Calculated properties

Ba3Sr3SnPb2Ge3 [C2, No. 5]
functional: GGA-PBEsol
cell volume: 806.1 Å³
number of formula units Z: 2
volume per atom: 33.59 Å³

ordered CdS0.2Se0.8 [R3m, No. 160]
functional: GGA-PBEsol
conventional cell volume (hexagonal axes, 30 atoms): 822.5 Å³

MgHg2S2Se [P3m1]
functional: GGA-PBEsol
cell volume: 153.6 Å³
number of formula units Z: 1

alpha-SnSe [Pnma]
functional: rev-vdW-DF2
volume of the unit cell (Z = 4): 217.3 Å³